At the r2SCAN+rVV10 shifted to the HSE06 gap level, Cs2VSeS2 [C2/m] shows a static index of refraction (electronic only) of 2.11, a high-frequency dielectric constant ε<sub>∞</sub> of 4.44, an index of refraction at 589 nm of 2.28, a long-wavelength Δn of 0.303, a Δn(589 nm) of 0.474 and a direct absorption edge (α = 1 μm⁻¹) of 2.19 eV.
According to r²SCAN, lanthanum zinc germanide (La<sub>6</sub>Zn<sub>5</sub>Ge) [Cmmm, orthorhombic] has a CIELAB lightness of 82, an a* value of -1, a b* of 4 and a CIELAB chroma of 4.
At the HSE06 level, potassium zinc neptunium oxide (K<sub>3</sub>ZnNp<sub>2</sub>O<sub>9</sub>) [P-3m1, trigonal] shows a calculated E<sub>gap</sub> of 2.10 eV.
At the r2SCAN+rVV10 level, the rock salt-structured LiCl(110)/Sb(0001) interface shows a vertical distance across the interface of 3.20 Å.
According to r²SCAN, CaY<sub>2</sub>Ge<sub>4</sub>O<sub>12</sub> [Cmme, orthorhombic] (temp. 600 K) has a lattice thermal conductivity of 1.9 W m-1 K-1, a κ<sub>L</sub> (isotopically pure) of 2.0 W m-1 K-1, a lattice thermal conductivity κ<sub>L</sub> for 100 nm grains of 1.7 W m-1 K-1, a lattice thermal diffusivity α<sub>L</sub> of 0.69 mm²/s, an isochoric heat capacity Cv of 2.82 MJ/(m³ K) and an anharmonic phonon line width in % of frequency (heat-capacity-weighted average) of 5.0.
According to HSE06, potassium praseodymium neptunium oxide (K<sub>2</sub>PrNpO<sub>6</sub>) [Fm-3m, cubic] (remark: 4f levels left out) has a calculated E<sub>g</sub> (direct) of 3.20 eV, a calculated E<sub>g</sub> (with SOC) of 2.79 eV and a calculated minimum vertical band gap in the presence of SOC of 2.80 eV.
At the r²SCAN level, Li2BeSiO4 [Pc] shows a max. longitudinal piezo coefficient e of 0.75 C/m2, a largest longitudinal piezoelectric modulus d of 4.3 pC/N, a largest shear piezoelectric modulus d of 6.5 pC/N, a magnitude of d<sub>h</sub> of 0.1 pC/N, a maximum longitudinal piezoelectric voltage coefficient g<sub>33</sub>* of 67.1 mV m/N and a largest squared thickness coupling factor of 4.0 %.
At the r²SCAN level, Y<sub>3</sub>NCl<sub>6</sub> [P-1, triclinic] shows a V<sub>zz</sub>(N) of 0.65 ×10²¹ V/m², a (V<sub>xx</sub> − V<sub>yy</sub>)/V<sub>zz</sub> at the N site of 0.93, a size of the N NMR quadrupolar coupling C<sub>Q</sub> of 0.321 MHz and a max. NQR freq. (N) of 0.315 MHz.